DFT results

DFT (PBEsol) gives VCu3 [Fm-3m] an E_f of 0.1 eV atom⁻¹.
hybrid DFT (HSE06) predicts that interstitial Zn in 4H-ZnS [P63mc] (remark: further charges may be stable) has a (+2/+1) charge transition level above the VBM of 2.32 eV, a (+2/+1) charge transition level below the CBM of 1.08 eV, a (+1/0) charge transition level above the VBM of 2.50 eV and a (+1/0) charge transition level below the CBM of 0.91 eV.